| Formula | Space group | Functional | Unit-cell volume (hexagonal axes, 15 atoms) [Å³] | Volume per atom [Å³] |
|---|---|---|---|---|
| Fe2Co3 | R-3m | r²SCAN | 169.6 | 11.30 |